First-principles data

Within r2SCAN, La2RuPt3As4 [P-4m2] is found to have a density of states at the Fermi energy including spin-orbit interaction of 0.29 per eV per atom.

Within r2SCAN, orthorhombic Hf₄RhCu₃ [Pmmm, no. 47] is found to have a density of states at the Fermi energy including spin-orbit interaction of 0.84 per eV per atom and a cohesive energy with SOC of 5.44 eV atom⁻¹.